crystal & symmetry & theory & result \\
\hline
MoPd2Cu & Fmmm & r2SCAN meta-GGA & cell volume (16 atoms) 226.0 Å³ \\
Eu2Ni5C3 & P4/mbm & PBE+U & conventional cell volume (Z = 2) 277.2 Å³; volume per atom 13.86 Å³ \\